We ran PBEsol+DMFT on an ultrathin sheet of rhombohedral V2CAs2 in #166 (N = 2 layers) and found that its Sommerfeld constant is 9.945 mJ/(mol K²). We ran PBEsol+DMFT on orthorhombic NiY2P in #38 and found that its Sommerfeld constant is 7.444 mJ/(mol K²). We ran PBEsol+DMFT on monoclinic Fe2Rh2Ca2AsP3 in #5 and found that its Sommerfeld constant is 22.73 mJ/(mol K²). We ran PBEsol+DMFT on triclinic Rh2FeS4 in #2 (+2% strain applied along the [001] axis) and found that its Sommerfeld constant is 20.909 mJ/(mol K²). When orthorhombic Ag3Ni5 in #69 is calculated with PBEsol+DMFT, the Sommerfeld constant is 129.84 mJ/(mol K²). We ran PBEsol+DMFT on TaCrAlC in P63mc and found that its Sommerfeld constant is 6.696 mJ/(mol K²). When the (001) surface of CrCo in Pmma (12.9 Å film) is calculated with PBEsol+DMFT, the Sommerfeld constant is 7.780 mJ/(mol K²). We ran PBEsol+DMFT on tetragonal Zn2NiIr2MnTa2 in #115 and found that its Sommerfeld constant is 9.384 mJ/(mol K²). We ran PBEsol+DMFT on orthorhombic GaZnAgTi in #47 and found that its Sommerfeld constant is 6.352 mJ/(mol K²). We ran PBEsol+DMFT on the tetragonal ZnNiAs (0 0 1) surface in #129 (film thickness 16.6 Å) and found that its Sommerfeld constant is 4.434 mJ/(mol K²). We ran PBEsol+DMFT on LaHfPd2 in P4/mmm and found that its Sommerfeld constant is 7.700 mJ/(mol K²). We ran PBEsol+DMFT on beta-Cr2N in P-31m and found that its Sommerfeld constant is 12.195 mJ/(mol K²). We ran PBEsol+DMFT on tetragonal Ni2MoCrTi4 in #123 and found that its Sommerfeld constant is 25.240 mJ/(mol K²). We ran PBEsol+DMFT on trigonal VSnS2Se2 in #164 and found that its Sommerfeld constant is 26.106 mJ/(mol K²). We ran PBEsol+DMFT on orthorhombic RhIrMnV in #47 and found that its Sommerfeld constant is 32.996 mJ/(mol K²). When orthorhombic CdRh2Nd in #51 is calculated with PBEsol+DMFT, the Sommerfeld constant is 9.412 mJ/(mol K²). We ran PBEsol+DMFT on Zr4CuNi in I422 and found that its Sommerfeld constant is 12.882 mJ/(mol K²). We ran PBEsol+DMFT on TiB3 in R-3m and found that its Sommerfeld constant is 2.868 mJ/(mol K²). We ran PBEsol+DMFT on tetragonal CdPt2Mo in #123 and found that its Sommerfeld constant is 5.452 mJ/(mol K²). We ran PBEsol+DMFT on tetragonal Rh4Pt in #87 and found that its Sommerfeld constant is 19.310 mJ/(mol K²). We ran PBEsol+DMFT on rhombohedral Fe3MnGe4 in #146 (fixed MnFe3Si4 cell) and found that its Sommerfeld constant is 34.272 mJ/(mol K²). We ran PBEsol+DMFT on infinite-layer CuSrO2 in #123 (+2.25% strain applied along the [100] axis) and found that its Sommerfeld constant is 2.712 mJ/(mol K²). When tetragonal Co2GaTa in #139 is calculated with PBEsol+DMFT, the Sommerfeld constant is 21.296 mJ/(mol K²). When RuRh2Pd in P4/mmm is calculated with PBEsol+DMFT, the Sommerfeld constant is 12.520 mJ/(mol K²). We ran PBEsol+DMFT on Ru2V2CN3 in Cmmm and found that its Sommerfeld constant is 11.072 mJ/(mol K²). We ran PBEsol+DMFT on the monoclinic Y2Fe2CSn2 (0 1 0) surface in #12 (film thickness 6.1 Å) and found that its Sommerfeld constant is 61.159 mJ/(mol K²). When rhombohedral Al2Co5Mo in #166 is calculated with PBEsol+DMFT, the Sommerfeld constant is 112.16 mJ/(mol K²). When monoclinic Cu2Br3Cl in #6 (fixed Ag2Br3Cl cell) is calculated with PBEsol+DMFT (remark: doubtful: the run may have ended in a false, metastable or unconverged electronic or spin state), the Sommerfeld constant is 13.290 mJ/(mol K²). We ran PBEsol+DMFT on HfVS2Se2 in P-3m1 and found that its Sommerfeld constant is 23.412 mJ/(mol K²). We ran PBEsol+DMFT on δ′-Ti2N and found that its Sommerfeld constant is 3.975 mJ/(mol K²). When TiNiIn in P63/mmc is calculated with PBEsol+DMFT, the Sommerfeld constant is 7.302 mJ/(mol K²). We ran PBEsol+DMFT on γ-AlTi in #123 and found that its Sommerfeld constant is 5.896 mJ/(mol K²).